DFT results

## CuScOS (P2221)
r²SCAN shifted to the HSE06 gap results
static refractive index n(0): 2.30
high-frequency dielectric constant: 5.29
n at 589 nm: 2.44
static electronic birefringence: 0.073
Δn(589 nm): 0.063
optical absorption edge at 1 μm⁻¹ (direct transitions only): 2.86 eV

## Pd₁₃Te₃ (100)/AgInO₂ (01-12) junction
r²SCAN+rVV10 results
remark: this method failed a lab check: work of separation
work of separation per unit area: 1.42 J/m²

## BaSr₄Ca₈ intermetallic (C2/m, monoclinic)
optB88-vdW results
remark: doubtful: it includes the strain energy of another functional's geometry
formation energy: 0.0 eV per atom

## C₂H₉N₄O₄P (Cc, monoclinic)
HSE06+D3(BJ) results
calculated band gap Eg: 6.4 eV

## barium lead tin selenide BaPb₂Sn₃Se₆ (C2/m, monoclinic)
r²SCAN+rVV10 results
5p-projected electron count per Ba site in the occupied bands: 6.0
Ba 5p-band center vs. VBM (occupied states): -13.14 eV
6s-projected electron count per Pb site in the occupied bands: 1.9
Pb 6s-band center vs. VBM (occupied states): -7.75 eV
6p-projected electron count per Pb site in the occupied bands: 1.7
5s-projected electron count per Sn site in the occupied bands: 1.9

## AgPdF6 (P-1)
r2SCAN results
highest phonon frequency ω_max: 628 1/cm
highest zone-center longitudinal optical phonon frequency: 628 1/cm
⟨ωph⟩: 282 1/cm
Debye temp. (from avg. phonon frequency): 541 K
width of the largest phonon bandgap: 121 1/cm
ZPVE: 52.4 meV per atom

## barium calcium palladium oxide Ba₂CaPd₃O₆ (Fmmm, orthorhombic), interstitial H
r²SCAN with HSE06 band edges results
remark: further charges may be stable
unpaired-spin count for q = +1: 0.00
unpaired-spin count for q = 0: 1

## magnesium nickel germanide Mg₆Ni₁₆Ge₇ (Fm-3m, cubic)
r²SCAN, from the optical spectrum results
intraband plasma frequency: 2.43 eV

## Ba2Au4AlGe3 (P-4m2)
r2SCAN results
cell volume per atom: 23 Å3/atom

## SrSnF6 (Fm-3m), electrons
r²SCAN + SOC results
S (600 K, doping 1e+18 cm⁻³): -541 μV/K
S (600 K, doping 1e+19 cm⁻³): -344 μV/K
S (600 K, doping 1e+20 cm⁻³): -161 μV/K
S (600 K, doping 1e+21 cm⁻³): -45 μV/K

## silver copper tin telluride AgCuSnTe₃ (P2₁/m, monoclinic), (001) surface plane, Sn termination above AgTe₂
r²SCAN+rVV10 results
work function: 4.6 eV

## Rb₂TlBi intermetallic (P2₁/m, monoclinic)
r²SCAN+rVV10 results
valence-band hole effective mass at an angle of 20° to a: 0.51 m₀
mh* along b: 1.3 m₀
hole mass 20° off the ab-plane normal: 6.9 m₀

## BaSe (100) deposited on Y₆WO₁₂ (01-12), lattice match 2
r²SCAN+rVV10 with HSE06 band edges results
valence band discontinuity ΔEv (positive if higher in the film): 1.99 eV
conduction band discontinuity ΔEc (positive if higher in the film): 0.237 eV

## Pb₂(BO₃)Br (P321, trigonal), Pm replacing Pb
r²SCAN with HSE06 band edges results
luminescence band width at 300 K for capture of a hole by the defect with charge 0: 0.68 eV

## Mg2CdTe3 (Cc)
PBEsol results
static εr: 9

## K3Cd2OsO6 (C2/m), 189Os Mössbauer spectrum
r2SCAN results
Os isomer shift relative to a ¹⁸⁹Ir source: -0.12 mm/s